First-principles data

## BiAs2PSe2Te4 (Pm)
r²SCAN+rVV10 results
formation enthalpy: 0.0 eV per atom

## Hf2GeSiO8 (Cmm2)
HSE results
volumetric mass density: 7.817 g/cm^3
average nearest-neighbor distance: 1.866 Å
a-axis length: 6.409 Å
b: 6.448 Å
cell length c: 6.021 Å
⟨d⟩ from the Ge site to its 6 NNs: 1.916 Å

## Y5Sc3As8 (R-3m)
r²SCAN results
single-crystal elastic constant C11: 158 GPa
single-crystal elastic constant C12: 42.3 GPa
single-crystal elastic constant C13: 53.5 GPa
single-crystal elastic constant C33: 146 GPa
single-crystal elastic constant C44: 69.1 GPa
single-crystal elastic constant C14: -16.2 GPa

## anti-ThCr2Si2-type Gd2BiO2(103)/zinc-blende ZnTe(110)
r²SCAN+rVV10 results
minimum interfacial distance: 2.03 Å
interfacial dipole: -1.15 eV

## SrH2PbO2Br2 (Cm)
MACE-MPA-0 (machine-learned potential) results
atomic volume: 20 Å³/atom

## SbO(PO4) (C2/c)
r²SCAN results
volumetric mass density: 4.43 g/cm^3
E_compound − E_competing phases: -105 meV/atom
cohesive energy E_c: 4.82 eV per atom

## BaFeRuAs2 (I-4m2)
r²SCAN results
bulk elastic modulus: 75 GPa

## La3CuN (P4/mbm)
r²SCAN+rVV10 results
interband contribution to ε_2 at 0.5 eV: 84
interband contribution to ε_2 at 0.75 eV: 47
interband contribution to ε_2 at 1 eV: 24
interband contribution to ε_2 at 1.25 eV: 24
interband contribution to ε_2 at 1.5 eV: 17
interband contribution to ε_2 at 2 eV: 11

## Sr2TaN3 (Cmc21)
r²SCAN results
remark: signs depend on the cell's orientation
electrooptic constant r33: 3.05 pm/V
electrooptic constant r23: -1.61 pm/V
electrooptic constant r42: -1.52 pm/V
electrooptic constant r13: -1.05 pm/V
electrooptic constant r51: -0.61 pm/V

## amorphous Si0.56Mg0.44OxNy (N/(N+O) = 0.21)
r²SCAN results
remark: a learned potential made the glass
ε(0): 7.852

## CuO (P42/mmc), Pb substituting for Cu, 12.5% Pb
LDA results
electronic density of states near the Fermi level (within about 0.4 eV): 0.531 states/eV per atom

## BaAg5 (F-43m)
r²SCAN results
minimum Ag–Ag interatomic distance: 2.83 Å
shortest Ba–Ag bond length: 3.35 Å

## Sr3Ag3Au2 (Cmcm)
r²SCAN results
real part of the relative permittivity at 633 nm: -5.1
imaginary relative permittivity (2nk) at 633 nm: 14

## Li3TiPt4 (I4/mmm)
r²SCAN results
width of the energy range where the principal components of Re ε differ in sign: 0.00 eV
average interband dielectric loss factor ε″ over the 800–2500 nm band: 58

## SnGe2N4 (Imma)
r²SCAN results
remark: without LO-TO splitting
highest optical phonon frequency at Γ: 802 cm⁻¹

## Mg6Ir2Rh (P-3m1)
GGA-PBEsol results
frequency of the lowest Γ-point optical mode (negative values denote imaginary frequencies): 67.77 cm⁻¹

## KLiSO4 (P31c), electrons in the conduction band
HSE06 + SOC results
(S²σ/τ)_max at T = 300 K: 3.2 ×10¹⁰ W/(m K² s)
(S²σ/τ)_max at T = 600 K: 9.1 ×10¹⁰ W/(m K² s)
(S²σ/τ)_max at T = 900 K: 16 ×10¹⁰ W/(m K² s)

## RbTlIn2I3Cl (Pm)
HSE results
calculated band gap: 2.7 eV

## COSe (R3m), at the lattice parameters of COS
r²SCAN+D3(BJ) results
calculated band gap: 4.1 eV

## MnRuPdGa (F-43m)
r²SCAN results
spectral reflectance R(λ) at 450 nm: 49 %
spectral reflectance R(λ) at 550 nm: 51 %
spectral reflectance R(λ) at 633 nm: 48 %
spectral reflectance R(λ) at 650 nm: 47 %

## Cu3VO4 (I-42m)
r²SCAN results
mean Bader effective charge Q_B of Cu: 0.83 e
mean Bader effective charge Q_B of V: 2.12 e
mean Bader effective charge Q_B of O: -1.15 e

## Mg3RhGa (Pmmn)
r²SCAN results
atomic volume: 18 Å³/atom

## Ti4O5 (I4/m), (001) surface
r²SCAN results
r2SCAN-calculated energy of nondissociative adsorption of NH3: -0.81 eV

## Ca2Ag4In5 (Immm)
r²SCAN results
bare intraband plasma frequency ħω_p: 4.89 eV
minimum Drude plasma frequency over polarization directions: 4.65 eV
lowest plasmon frequency: 10.86 eV
plasmonic figure of merit −ε′/ε″ at 633 nm: 0.42
fraction of incident sunlight absorbed by an opaque specimen: 30 %
T_vis of a 10 nm film: 21 %

## Zr4CoZn3 (P4/mmm)
r²SCAN results
d(log moment)/d(log volume): 0.88
bulk modulus B: 117 GPa

## CaY2F8 (Fmm2), hole transport
r²SCAN + SOC results
remark: The holes are so heavy that they may hop rather than move in bands, which the calculation assumes
600 K Seebeck coefficient when doped to 1e+18 carriers per cubic centimeter: 856 μV/K
600 K Seebeck coefficient when doped to 1e+19 carriers per cubic centimeter: 658 μV/K
600 K Seebeck coefficient when doped to 1e+20 carriers per cubic centimeter: 459 μV/K
600 K Seebeck coefficient when doped to 1e+21 carriers per cubic centimeter: 261 μV/K

## LiLuP4O12 (C2/c)
r²SCAN results
energy above the hull (EAH): 0.0 meV/atom
cohesive energy E_c: 5.62 eV per atom
volumetric mass density: 3.81 g/cm^3

## MgRu2Sn (Fm-3m)
r²SCAN results
N_4d(E_F) of Ru in states/(eV·Ru atom): 1.46
N_5s(E_F) of Sn in states/(eV·Sn atom): 0.034
N_5p(E_F) of Sn in states/(eV·Sn atom): 0.19

## Cu2InAlSe4 (I-42m)
r²SCAN results
maximum longitudinal piezoelectric stress coefficient: 0.12 C m⁻²
maximum longitudinal piezoelectric strain constant: 1.6 pC/N
highest shear-mode piezoelectric charge coefficient: 3.7 pC/N
absolute value of the hydrostatic piezoelectric modulus d_h: 0.0 pC/N
maximum longitudinal piezoelectric voltage coefficient g_33*: 16.2 mV m/N
max. thickness-mode k²: 0.1 %

## Ba2Au4Ge3As (P-4m2)
r²SCAN results
plasma frequency: 4.05 eV
root mean square (RMS) electron velocity on the Fermi surface: 5.65 ×10⁵ m/s
ρ_0 × λ: 18.7 ×10⁻¹⁶ Ω m²
smallest intraband plasma frequency: 2.23 eV
Drude plasma energy (maximum over directions): 4.70 eV
product of bulk resistivity and mean free path (ρ_0λ) along the optimal axis: 14.1 ×10⁻¹⁶ Ω m²

## Mg2Mo3O8 (P63mc), temperature: 300 K
r²SCAN+U results
cubic anharmonic force as a percentage of the harmonic force at classical thermal displacements: 12
100 × τ_4ph⁻¹/τ_total⁻¹ for heat-carrying modes: 2
100 × κ_C/(κ_P + κ_C): 2

## λ-MnO2, temperature: 300 K
r²SCAN+U results
lattice thermal conductivity κ_L: 49 W/(m·K)
isotopically pure κ_ph: 49 W/(m·K)
lattice thermal conductivity at a grain size of 100 nm: 22 W/(m·K)
lattice component of thermal diffusivity: 19 mm²/s
heat capacity at constant volume (C_v): 2.59 MJ/(m³ K)
specific-heat-weighted anharmonic phonon linewidth in percent of frequency: 0.36
experiment: MnO2 (phase not stated): thermal conductivity 7.234 W/(m K) (298 K)